orthorhombic iron(III) niobate in Pnc2
functional: DFT-r2SCAN
total spin moment: 0.00 μB/formula unit

trigonal Fe$_2$Co in P$\bar{3}$m1
functional: WC
total spin moment: 6.86 μB/formula unit

cubic Ni$_7$Pd in Fm$\bar{3}$m
functional: DFT-r2SCAN
total spin moment: 5.64 μB/formula unit

triclinic Mn$_2$FeO$_2$(AsO$_4$) in P$\bar{1}$
functional: r²SCAN+U
total spin moment: 0.00 μB/formula unit

orthorhombic CuAuI$_2$ in Cmme
functional: r²SCAN+rVV10
total spin moment: 0.00 μB/formula unit

tetragonal LiMnSb in P4/nmm
functional: AM05
remark: not the ground state
total spin moment: 3.90 μB/formula unit

orthorhombic La$_4$Au$_3$Ge in Pmm2
functional: DFT-r2SCAN
total spin moment: 0.29 μB/formula unit

perovskite potassium tantalate
functional: DFT-r2SCAN
total spin moment: 0.00 μB/formula unit

LiPbI3 in P21/m
functional: r²SCAN+rVV10
total spin moment: 0.00 μB/formula unit

Ra2AcAsO6 in Fm-3m
functional: r²SCANh
total spin moment: 0.00 μB/formula unit

rhombohedral AgFe$_2$O$_4$ in R3m
functional: DFT-r2SCAN
total spin moment: 6.0 μB/formula unit

trigonal KBa$_2$Bi$_3$O$_9$ in P$\bar{3}$m1
functional: DFT-HSE06
total spin moment: 0.00 μB/formula unit